First-principles data

According to PBEsol, RuGe in Pm-3m has a unit cell volume (2 atoms) of 26.92 Å³.